Calculated properties

Compound, Symmetry, Method, Result
intermetallic W3Mo4, "I4/mmm, #139", EAM (force field), cell volume (14 atoms) 221.4 Å³
KSeO4F, "P-1, #2", PBEsol, conventional cell volume (Z = 2) 226.4 Å³
Y6C3Se2S, "C2/m, #12", PET-MAD-S 1.6 (machine-learned potential), unit cell volume (Z = 2) 475.9 Å³
ThZn2C2, P-3m1, HSE06+D3, unit cell volume (Z = 1) 68.80 Å³
intermetallic Dy2IrNi, "Fm-3m, #225", PET-OMat-S (machine-learned potential), volume of the conventional unit cell 314.5 Å³; number of atoms in the cell 16
HfZrSi2O8, "C222, #21", SevenNet-l3i5 (machine-learned potential), volume of the conventional unit cell 280.5 Å³; number of atoms in the cell 24; volume per atom 11.69 Å³
rock-salt ZrN, Fm-3m, MS2, unit-cell volume 95.73 Å³; number of formula units Z 4; volume per atom 11.97 Å³
orthorhombic perovskite lanthanum indate, -, r2SCAN, conventional cell volume (Z = 4) 281.4 Å³; volume per atom 14.07 Å³
3R-tungsten disulfide, "R3m, #160", r2SCAN+D3(BJ), cell volume V (hexagonal axes) 161.6 Å³; number of atoms in the cell 9
uranium beryllium silicide (U4BeSi3), "Cmc21, #36", r2SCAN, unit cell volume 580.2 Å³; number of atoms in the cell 32
MnCrAsO6, "P42nm, #102", r2SCAN+U, cell volume (18 atoms) 169.2 Å³; volume per atom 9.400 Å³
SnGe6C, "Cm, #8", HSE06, unit cell volume 335.1 Å³; number of atoms in the cell 16; volume per atom 20.95 Å³
scandium rhodium nickel carbide (ScRh2NiC), "P4/mmm, #123", SevenNet-0 (machine-learned potential), cell volume 66.04 Å³; number of atoms in the cell 5
BeMg3S2Te2, "R3m, #160", PBEsol, "unit cell volume (hexagonal axes, Z = 3) 598.5 Å³"
niobium titanium silicide (NbTiSi), "Fmmm, #69", PBEsol, cell volume 373.9 Å³; number of atoms in the cell 24
intermetallic BaAl4, "I4/mmm, #139", PBEsol, cell volume (Z = 2) 230.6 Å³